W2SSe3 [P-3m1] | PET-OMAD-S+D3(BJ) (machine-learned potential) | conventional cell volume 219.0 Å³ | number of formula units Z 2
YAg3Ge (yttrium silver germanide) [P4mm] | PBEsol | conventional cell volume 98.76 Å³ | number of formula units Z 1
ThMn2Co3 [P6/mmm] | r2SCAN | conventional cell volume (6 atoms) 91.02 Å³
intermetallic V3Co6Zn2Ga [Immm] | PBEsol | conventional cell volume (24 atoms) 271.6 Å³ | volume per atom 11.32 Å³